r²SCAN+rVV10 gives monoclinic F4N2O2Zn (C2/m) a unit cell volume (18 atoms) of 209.0 Å³.
GGA-PBEsol predicts that orthorhombic FeMnMo2V4 (Pmm2) has a unit cell volume of 101.9 Å³ and a number of formula units Z of 1.
r²SCAN+U predicts that triclinic CoO3V (P-1) has a conventional cell volume of 100.6 Å³ and a number of atoms in the cell of 10.
r²SCAN gives orthorhombic NaO4ScTi (Pnma) a volume of the unit cell of 308.0 Å³ and a number of formula units Z of 4.
SevenNet-0 (machine-learned potential) predicts that rhombohedral AlCTi2 (R3m) has a cell volume V (hexagonal axes) of 167.4 Å³ and a number of atoms in the cell of 12.
GGA-PBE predicts that brookite O2Ti has a unit cell volume (24 atoms) of 263.5 Å³ and a volume per atom of 10.98 Å³.
r²SCAN gives tetragonal Ag3Cu2 (P4/nmm) a unit cell volume of 149.5 Å³, a number of atoms in the cell of 10 and a volume per atom of 14.95 Å³.
SevenNet-0 (machine-learned potential) gives orthorhombic FeNiPt2 (Cmmm) a conventional cell volume of 108.5 Å³ and a number of formula units Z of 2.
GGA-PBEsol predicts that CoNi3Se2S2 (Cmm2) has a volume of the unit cell of 267.6 Å³ and a number of atoms in the cell of 16.
r²SCAN predicts that hexagonal Rh3SiY2 (P63/mmc) has a cell volume V of 206.5 Å³ and a number of atoms in the cell of 12.
r²SCAN predicts that orthorhombic Bi2CaN5SrZr10 (Cmcm) has a volume of the unit cell of 1528 Å³ and a number of atoms in the cell of 76.
r²SCAN predicts that defect chalcopyrite Ga2HgS4 has a cell volume V of 320.7 Å³, a number of formula units Z of 2 and a volume per atom of 22.91 Å³.
HSE06 predicts that rhombohedral Ag5FH4 (R-3m) has a unit-cell volume (hexagonal axes) of 340.5 Å³, a number of atoms in the cell of 30 and a volume per atom of 11.35 Å³.
MACE-MPA-0 (machine-learned potential) gives hexagonal B4GaMo (P6/mmm) a unit cell volume of 60.27 Å³ and a number of atoms in the cell of 6.
GGA-PBEsol gives orthorhombic Ni4TaV (Pmmn) a volume of the unit cell of 143.9 Å³ and a number of atoms in the cell of 12.
HSEsol gives LiBa24Sb6I29 (Cm) a unit cell volume of 5928 Å³, a number of atoms in the cell of 120 and a volume per atom of 49.40 Å³.
PET-MAD-S 1.6 (machine-learned potential) gives SiO2 (Pbca) a volume of the conventional unit cell (Z = 8) of 192.7 Å³.
r²SCAN gives orthorhombic Si3Ti2V (Amm2) a unit cell volume of 166.2 Å³ and a number of formula units Z of 2.
r²SCAN+rVV10 predicts that tetragonal O4TaY (I-4m2) has a unit cell volume (Z = 2) of 176.0 Å³ and a volume per atom of 14.66 Å³.
r²SCAN gives orthorhombic GeO4Zr (Cmmm) a unit cell volume (Z = 2) of 133.4 Å³.
r²SCAN+rVV10 predicts that orthorhombic BiLaSn (Cmcm) has a conventional cell volume of 362.5 Å³ and a number of atoms in the cell of 12.
GGA-PBEsol gives tetragonal CoMo4Ru3 (I4/mmm) a cell volume V of 222.4 Å³, a number of atoms in the cell of 16 and a volume per atom of 13.90 Å³.
PET-OMat-S (machine-learned potential) gives C14 MgZn2 a conventional cell volume (Z = 4) of 200.2 Å³.
r²SCAN+U gives Ba4ZnPu3O12 (P-1) a volume of the unit cell of 319.4 Å³ and a number of formula units Z of 1.